Computed values

Mg2Pb (space group Fm-3m) by GGA-PBE → total magnetic moment per formula unit 0.00 μ_B
Li$_3$CoAl$_2$ (space group #164) by GGA-PBE → total magnetic moment per formula unit 0.00 μ_B
FeP3O9 (space group P212121) by r²SCAN+U → total magnetic moment per formula unit 0.00 μ_B
Pd$_3$Pt$_2$ (space group #139) by r²SCAN → total magnetic moment per formula unit 2.0 μ_B